formula  symmetry  case  functional  result
triclinic AuGaBrI$_3$  P1  -  PET-OMat-S+D3(BJ) (machine-learned potential)  volume 36.2 Å³/atom
Rb2HgSnTe4  I-42m, no. 121  (211)-oriented surface  r2SCAN+rVV10  surface energy 0.35 J/m2
monoclinic MgSc$_2$Zr$_3$N$_6$  C2/m  -  r²SCAN  interband ε2 (0.5 eV) 16; interband ε2 (0.75 eV) 6.4; interband ε2 (1 eV) 2.8; interband ε2 (1.25 eV) 1.7; interband ε2 (1.5 eV) 0.86; interband ε2 (2 eV) 0.43
tetragonal CuGa$_3$P$_2$Se$_2$  P$\bar{4}$m2  -  GGA-PBEsol  elastic constant C13 59.83 GPa; elastic constant C33 113.2 GPa; elastic constant C44 50.22 GPa; Poisson's ratio (Hill average) 0.283; longitudinal speed of sound in a polycrystal 5.139 km/s; transverse speed of sound in a polycrystal 2.829 km/s
triclinic Ca$_2$Cu(SeO$_2$Cl)$_2$(SeO$_3$)$_2$  P$\bar{1}$  -  r2SCAN+U  energy above hull 9 meV/atom; density 3.66 g/cm³
tetragonal MnCuAu$_2$  I4/mmm  -  r²SCAN  field gradient Vzz (Mn) -0.32 ×10²¹ V/m²; quadrupole coupling size (Mn) 2.58 MHz; highest NQR line (Mn) 0.772 MHz; field gradient Vzz (Cu) -0.83 ×10²¹ V/m²; field gradient's asymmetry (Cu) 0.10
monoclinic Cs$_2$Sn$_3$Se$_7$  C2/c  -  r2SCAN+rVV10  volume 44.7 Å³/atom
orthorhombic ZrSnS$_3$  Pnma  neutral tin vacancy defect (VSn), Sn-rich growth conditions  r2SCAN+rVV10  change of net moment 0.0 μB
KSrFeCmO6  F-43m  -  r2SCAN+U  field gradient Vzz (K) 0.00 ×10²¹ V/m²; field gradient Vzz (Sr) 0.00 ×10²¹ V/m²; field gradient Vzz (Fe) 0.00 ×10²¹ V/m²; field gradient Vzz (Cm) 0.00 ×10²¹ V/m²; field gradient Vzz (O) 11.0 ×10²¹ V/m²; field gradient's asymmetry (O) 0.28
orthorhombic CrSnF$_5$  Immm  -  HSE  sizes of the largest moments within atomic spheres (Cr) 2.42 μB
trigonal Sc$_2$InN$_3$  P$\bar{3}$m1  under uniaxial strain of -0.5% in the [0001] direction  HSE  calculated band gap 2.14 eV
trigonal InAlPAs  P3m1  -  LDA+SOC  calculated band gap 0.52 eV